First-principles data

We ran DFT-LDA on the (100) surface plane of hafnium palladium copper silicide (HfPdCuSi2) [I-4m2, tetragonal] (thickness t = 3.8 Å) and found that its N(E) within ~0.2 eV of E_F is 0.511 states/eV per atom.

We ran r²SCAN+rVV10 on AlAgTeSe [Pm, monoclinic] (remark: doubtful: it includes the strain energy of another functional's geometry) and found that its AgAlTe2–AgAlSe2 mixing energy (Pmn21 endmembers as reference) is 17.03 meV per atom.